Simulation summary

Compound & Symmetry & Functional & Result \\
\hline
In4Ba5Te4S7 & Imm2 & r2SCAN, corrected for spin-orbit coupling & E_form -1.56 eV atom⁻¹ \\
PbCo2H3P3O9 & R3m & r2SCAN+U & crystal density 4.50 g/cm3; formation energy with respect to competing phases 14 meV/atom \\